crystal  symmetry  case  method  second-order elastic constant C<sub>44</sub> [GPa]  ν<sub>VRH</sub>  longitudinal sound speed in the polycrystalline material [km/s]  polycrystalline shear wave velocity [km/s]  Θ<sub>D</sub> (elastic) [K]
CoFe<sub>2</sub>Ni<sub>4</sub>Pd  P4/mmm  1 + 1 superlattice  MACE-MPA-0 (machine-learned potential)  124.9  0.299  5.926  3.173  462.8